Simulation summary

| Compound | Space group | Functional | Cell volume (Z = 1) [Å³] | Volume per atom [Å³] |
|---|---|---|---|---|
| KGeO6I | P312, no. 149 | r2SCAN+D3(BJ) | 130.2 | 14.46 |